Computed values

Crystal	Symmetry	Theory	Result
Na3In(PO4)2	C2/m	r2SCAN	band edge's slope at 300 K (conduction edge at a fixed lattice) -0.59 meV/K; band edge's zero point shift (conduction edge at a fixed lattice) -254 meV; band edge's shift at 300 K (conduction edge at a fixed lattice) -363 meV
ordered In0.875Al0.125P	F-43m	r2SCAN	band edge's slope at 300 K (conduction edge at a fixed lattice) -0.16 meV/K; band edge's zero point shift (conduction edge at a fixed lattice) -25 meV; band edge's shift at 300 K (conduction edge at a fixed lattice) -61 meV
ordered In0.875Ga0.125P	F-43m	r2SCAN	band edge's slope at 300 K (valence edge at a fixed lattice) 0.12 meV/K; band edge's zero point shift (valence edge at a fixed lattice) 26 meV; band edge's shift at 300 K (valence edge at a fixed lattice) 50 meV
MgZn2S3	Cmc21	r2SCAN	band edge's slope at 300 K (conduction edge at a fixed lattice) -0.31 meV/K; band edge's zero point shift (conduction edge at a fixed lattice) -65 meV; band edge's shift at 300 K (conduction edge at a fixed lattice) -130 meV
ScAlO3 perovskite	Pnma	r2SCAN	band edge's slope at 300 K (valence edge at a fixed lattice) 0.23 meV/K; band edge's zero point shift (valence edge at a fixed lattice) 285 meV; band edge's shift at 300 K (valence edge at a fixed lattice) 315 meV
A-type dysprosium oxide	-	r2SCAN	band edge's slope at 300 K (valence edge at a fixed lattice) 0.27 meV/K; band edge's zero point shift (valence edge at a fixed lattice) 202 meV; band edge's shift at 300 K (valence edge at a fixed lattice) 241 meV